First-principles data

Pnma BeAl2O4(100) on I4/mmm Bi2O2Te(112)
functional: r2SCAN+rVV10 with HSE06 band edges
VBO (film − the substrate): -3.07 eV

AgInSe2(101) [I-42d] covered by Al2O3(100) [C2/m]
functional: r2SCAN+rVV10 with HSE06 band edges
VBO (film − the substrate): -2.42 eV
CBO (film − the substrate): 3.34 eV

P63/mmc InGaO3(0001) on Fm-3m PoO2(111)
functional: r2SCAN+rVV10 with HSE06 band edges
VBO (film − the substrate): 0.30 eV

BaZrO3(100) [Pm-3m] covered by ZnIn2Te4(100) [I-4]
functional: r2SCAN+rVV10 with HSE06 band edges
VBO (film − the substrate): 0.857 eV
CBO (film − the substrate): -2.38 eV

AlInN2(100) [Pmc2_1] [wurtzite (11-20)] covered by InN(10-10) [P6_3mc]
functional: r2SCAN+rVV10 with HSE06 band edges
VBO (film − the substrate): 0.817 eV
CBO (film − the substrate): -1.01 eV

P63/mmc Al5C3N(0001) on I-42d AgInS2(101)
functional: r2SCAN+rVV10 with HSE06 band edges
VBO (film − the substrate): 0.631 eV
CBO (film − the substrate): 1.48 eV

R-3m GeSb2Te4(0001) on I41/amd CaCrO4(100)
functional: r2SCAN+rVV10 with HSE06 band edges
VBO (film − the substrate): 3.37 eV

MgO(100) [Fm-3m] covered by CdSiAs2(101) [I-42d]
functional: r2SCAN+rVV10 with HSE06 band edges
VBO (film − the substrate): 1.99 eV
CBO (film − the substrate): -3.25 eV

GaAs(100) [F-43m] covered by Cu2CdSnS4(001) [I-42m]
functional: r2SCAN+rVV10 with HSE06 band edges
VBO (film − the substrate): -1.21 eV
CBO (film − the substrate): -1.44 eV

F-43m AlSb(110) on I-42d SiO2(100)
functional: r2SCAN+rVV10 with HSE06 band edges
VBO (film − the substrate): 4.06 eV
CBO (film − the substrate): -2.21 eV

CuBSe2(101) [I-42d] covered by MgO(100) [Fm-3m], coincidence cell 2
functional: r2SCAN+rVV10 with HSE06 band edges
VBO (film − the substrate): -2.40 eV
CBO (film − the substrate): 1.95 eV

TeO3(0001) [R-3c] covered by HfS2(0001) [P-3m1]
functional: r2SCAN+rVV10 with HSE06 band edges
VBO (film − the substrate): 2.24 eV
CBO (film − the substrate): 0.937 eV

AlInP2(100) [P-4m2] [zincblende (110)] covered by LaCuOS(102) [P4/nmm]
functional: r2SCAN+rVV10 with HSE06 band edges
VBO (film − the substrate): -0.05 eV
CBO (film − the substrate): 0.62 eV

P-3m1 SrZn2P2(0001) on Pnma La2TiO5(001)
functional: r2SCAN+rVV10 with HSE06 band edges
VBO (film − the substrate): 2.90 eV
CBO (film − the substrate): -0.75 eV

LaOF(101) [P4/nmm] covered by Pr2O3(01-11) [P-3m1]
functional: r2SCAN+rVV10 with HSE06 band edges
remark: 4f levels left out
VBO (film − the substrate): 0.18 eV
CBO (film − the substrate): -1.02 eV

Si2N2O(110) [Cmc2_1] covered by In2O3(100) [Ia-3]
functional: r2SCAN+rVV10 with HSE06 band edges
VBO (film − the substrate): -1.48 eV
CBO (film − the substrate): -5.53 eV

P42/mcm AgTaF6(001) on R-3m B(01-12)
functional: r2SCAN+rVV10 with HSE06 band edges
VBO (film − the substrate): -3.52 eV
CBO (film − the substrate): -0.37 eV

BN(0001) [P6_3/mmc] covered by InN(10-10) [P6_3mc]
functional: r2SCAN+rVV10 with HSE06 band edges
VBO (film − the substrate): 0.997 eV
CBO (film − the substrate): -3.84 eV

Sr2Sn(001) [Pnma] covered by TiO2(112) [I4_1/amd]
functional: r2SCAN+rVV10 with HSE06 band edges
VBO (film − the substrate): -3.70 eV
CBO (film − the substrate): -0.63 eV

TaON(100) [P2_1/c] covered by K2PtCl4(001) [P4/mmm]
functional: r2SCAN+rVV10 with HSE06 band edges
VBO (film − the substrate): 2.12 eV
CBO (film − the substrate): 2.12 eV

Cs2HgO2(001) [I4/mmm] covered by BN(0001) [P6_3/mmc]
functional: r2SCAN+rVV10 with HSE06 band edges
VBO (film − the substrate): -2.88 eV
CBO (film − the substrate): -0.774 eV

SrSe(100) [Fm-3m] covered by HfZrO4(110) [P-1] [baddeleyite (110)]
functional: r2SCAN+rVV10 with HSE06 band edges
VBO (film − the substrate): -2.27 eV
CBO (film − the substrate): 0.159 eV

MgF2(101) [P4_2/mnm] covered by AlTaO4(001) [Pbcn]
functional: r2SCAN+rVV10 with HSE06 band edges
VBO (film − the substrate): 2.46 eV
CBO (film − the substrate): -2.19 eV

GeSe(100) [Pnma] covered by Bi2O2S(021) [Pnnm]
functional: r2SCAN+rVV10 with HSE06 band edges
VBO (film − the substrate): -1.40 eV
CBO (film − the substrate): -1.40 eV